Zr3C2 (R-3m, no. 166), neutral vacant Zr site (VZr) (6-fold site), supercell of 35 atoms; rev-vdW-DF2; D(E) averaged from about 0.4 eV below to about 0.4 eV above EF: 0.614 states/eV per atom
Al6PtBa (P4/mmm, no. 123); WC; D(E) averaged from about 0.4 eV below to about 0.4 eV above EF: 0.291 states/eV per atom
WTa3Se8 (Cm, no. 8), neutral vacant Se site (VSe) (site 4 of 8), supercell of 36 atoms; optB88-vdW; D(E) averaged from about 0.4 eV below to about 0.4 eV above EF: 0.354 states/eV per atom
TiMoN2 (P63/mmc); rSCAN; D(E) averaged from about 0.4 eV below to about 0.4 eV above EF: 0.416 states/eV per atom
Hf4Os2Al3In3 (P-6m2), 1 + 1 superlattice; r2SCAN+SOC; D(E) averaged from about 0.4 eV below to about 0.4 eV above EF: 0.567 states/eV per atom
GaAlCa2N2 (Ima2, no. 46); DFT (r2SCAN) (remark: doubtful); D(E) averaged from about 0.4 eV below to about 0.4 eV above EF: 0.159 states/eV per atom
Co7Hf4Ge6 (Im-3m, no. 229); mBEEF; D(E) averaged from about 0.4 eV below to about 0.4 eV above EF: 0.506 states/eV per atom
VInCd2As4 (I-4, no. 82), Ti substituting for vanadium (Ti_V), 1/4 substitution; DFT-PBEsol; D(E) averaged from about 0.4 eV below to about 0.4 eV above EF: 0.363 states/eV per atom
Ti6ZrSi4 (R-3m, no. 166); DFT (r2SCAN); D(E) averaged from about 0.4 eV below to about 0.4 eV above EF: 0.915 states/eV per atom
ZnCdS2 (P4/mmm), 3 + 3 superlattice; DFT (LDA); D(E) averaged from about 0.4 eV below to about 0.4 eV above EF: 0.303 states/eV per atom
NiIr3Si2 (I-42d, no. 122); hybrid DFT (HSE06); D(E) averaged from about 0.4 eV below to about 0.4 eV above EF: 0.376 states/eV per atom
BiSn4Te5 (I4/m, no. 87), I substituting for Te (ITe) (next to 1 Bi and 5 Sn), 1/15 substitution; DFT-PBEsol; D(E) averaged from about 0.4 eV below to about 0.4 eV above EF: 0.432 states/eV per atom
Zr2HfB6 (P-31m, no. 162); SG4; D(E) averaged from about 0.4 eV below to about 0.4 eV above EF: 0.099 states/eV per atom
InAs (Cmcm, no. 63); DFT-PBEsol; D(E) averaged from about 0.4 eV below to about 0.4 eV above EF: 0.361 states/eV per atom
Pt2S2SeTe (P2/m, no. 10); HSE03; D(E) averaged from about 0.4 eV below to about 0.4 eV above EF: 0.118 states/eV per atom
CuS (P63mc, no. 186), -2.4% (0001) biaxial strain; AM05; D(E) averaged from about 0.4 eV below to about 0.4 eV above EF: 0.746 states/eV per atom
Cu4AuSi (C2/m, no. 12), neutral Cu-on-Au antisite defect (CuAu), supercell of 24 atoms; hybrid DFT (HSE06) (remark: doubtful); D(E) averaged from about 0.4 eV below to about 0.4 eV above EF: 0.290 states/eV per atom
BiLa2O2 (I4/mmm, no. 139), vanadium substituting for La, 1/10 substitution; hybrid DFT (HSE06); D(E) averaged from about 0.4 eV below to about 0.4 eV above EF: 0.143 states/eV per atom; spin polarization near EF: 0.38 %; net μ_spin per cell: 2.021 μ_B; max. atomic spin moment ms: 1.607 μ_B
NbS2 (P63/mmc, no. 194), using the NbSe2 cell parameters; optB88-vdW; D(E) averaged from about 0.4 eV below to about 0.4 eV above EF: 0.670 states/eV per atom
GaAg6Mg5 (Immm, no. 71); DFT-PBEsol; D(E) averaged from about 0.4 eV below to about 0.4 eV above EF: 0.263 states/eV per atom; Voigt–Reuss–Hill shear modulus: 28.87 GPa; E_Hill: 76.92 GPa; Poisson's ratio νH in the Hill approximation: 0.332; longitudinal acoustic velocity (polycrystalline average): 4.147 km s⁻¹; polycrystalline transverse sound velocity: 2.078 km s⁻¹
Cr4SiN3 (P63/mmc, no. 194), using the Cr4AlN3 cell parameters; DFT-PBEsol; D(E) averaged from about 0.4 eV below to about 0.4 eV above EF: 0.947 states/eV per atom; spin polarization near EF: 21.54 %; max. atomic spin moment ms: 2.134 μ_B
Ni4Ba4SiGe7 (Cm, no. 8); DFT-PBEsol; D(E) averaged from about 0.4 eV below to about 0.4 eV above EF: 0.615 states/eV per atom; Voigt–Reuss–Hill shear modulus: 37.27 GPa; E_Hill: 95.67 GPa; Γ-point frequency of the computational cell's topmost phonon branch: 293.8 cm-1; ΔH_mix relative to BaNiGe2 (Cmcm) and BaNiSi2 (Cmcm): 6.172 meV atom⁻¹; Poisson's ratio νH in the Hill approximation: 0.284
Zn9Au2Ca3 (C2/m, no. 12), neutral vacant Ca site (VCa) (next to 2 Au and 14 Zn), supercell of 28 atoms; DFT-PBEsol; D(E) averaged from about 0.4 eV below to about 0.4 eV above EF: 0.396 states/eV per atom
Ni6PdIr2Pt3 (Pmm2, no. 25); GAM; D(E) averaged from about 0.4 eV below to about 0.4 eV above EF: 1.355 states/eV per atom; spin polarization near EF: -49.79 %; max. atomic spin moment ms: 0.826 μ_B